With r²SCAN, we obtain for Ca₃Y (Cmmm) (at 2 GPa) a longest Ca–X distance (X = first-shell neighbor) of 4.328 Å and a relative change in volume ΔV/V0 of -8.115 %.